Simulation summary

We ran r2SCANh on GaAlP2 (space group Pmc21) and found that its cell volume V is 162.9 Å³, its number of atoms in the cell is 8 and its volume per atom is 20.36 Å³. We ran DFT-PBEsol on BaSrNbSiO6 (space group F-43m) and found that its unit cell volume is 466.0 Å³ and its number of formula units Z is 4. We ran DFT-r2SCAN on BeGeO3 (space group R-3c) and found that its unit cell volume (hexagonal axes, 30 atoms) is 248.4 Å³ and its volume per atom is 8.280 Å³. When GdSb2O4Cl (space group P4/mmm) is calculated with N12, the volume of the unit cell (Z = 1) is 124.2 Å³. When epsilon-Fe3N is calculated with r2SCAN+rVV10, the volume of the conventional unit cell is 80.39 Å³ and the number of atoms in the cell is 8. When ZnGeN2 (space group R3m) is calculated with MACE-MPA-0 (machine-learned potential), the unit-cell volume (hexagonal axes) is 145.6 Å³ and the number of atoms in the cell is 12. We ran PET-OMAD-S (machine-learned potential) on YBi3Mo4N12 (space group C2) and found that its unit cell volume is 613.4 Å³, its number of formula units Z is 2 and its volume per atom is 15.34 Å³. We ran DFT-PBEsol on Zn4SiGe3O12 (space group Cm) and found that its conventional cell volume (40 atoms) is 523.6 Å³ and its volume per atom is 13.09 Å³. We ran MACE-MPA-0 (machine-learned potential) on Ta2TiWCo8 (space group P-4m2) and found that its conventional cell volume (Z = 1) is 150.1 Å³ and its volume per atom is 12.51 Å³. We ran DFT-PBE on TiGeO4 (space group Cmmm) and found that its unit cell volume (Z = 2) is 124.1 Å³ and its volume per atom is 10.34 Å³. We ran DFT-PBE on La2ScGaO6 (space group Fm-3m) and found that its unit cell volume is 510.0 Å³ and its number of formula units Z is 4. When LuAlCl6 (space group C2) is calculated with HSE06+D3, the conventional cell volume (Z = 2) is 425.1 Å³. We ran DFT-r2SCAN on CaGeO3 garnet and found that its unit cell volume is 1938 Å³ and its number of formula units Z is 32. When AgZnInTe3 (space group I-42d) is calculated with DFT-HSE06, the unit cell volume is 1554 Å³ and the number of formula units Z is 8. When RuCuAl4 (space group P2_1/m) is calculated with DFT-PBEsol, the volume of the conventional unit cell is 190.9 Å³ and the number of atoms in the cell is 12. When Y6CoBr10 (space group P-1) is calculated with PET-OMat-S (machine-learned potential), the unit-cell volume (Z = 1) is 559.0 Å³ and the volume per atom is 32.88 Å³. When CaPdCu4 (space group F-43m) is calculated with DFT-HSE06, the volume of the conventional unit cell (Z = 4) is 360.2 Å³. When Zr2Si (space group I4/mcm) is calculated with TM, the cell volume is 229.2 Å³ and the number of atoms in the cell is 12. When Co4Mn5S8Cl2 (space group P-4m2) is calculated with r2SCAN+rVV10, the cell volume V is 385.5 Å³ and the number of atoms in the cell is 19. When CsKSc2Te4 (space group C2/m) is calculated with DFT-r2SCAN, the unit cell volume (32 atoms) is 1111 Å³ and the volume per atom is 34.72 Å³. We ran DFT-r2SCAN on Ac2Mg6Si3 (space group P-62m) and found that its conventional cell volume is 266.6 Å³ and its number of formula units Z is 1. When Ga6Sb3Se2S (space group C2/m) is calculated with DFT-r2SCAN, the unit cell volume (Z = 2) is 519.8 Å³ and the volume per atom is 21.66 Å³. We ran DFT-r2SCAN on Mn4Zn5Ga (space group P4/m) and found that its volume of the conventional unit cell is 283.2 Å³ and its number of formula units Z is 2. When Zr2BiAs (space group P6_3/mmc) is calculated with DFT-r2SCAN, the cell volume V is 185.0 Å³ and the number of atoms in the cell is 8.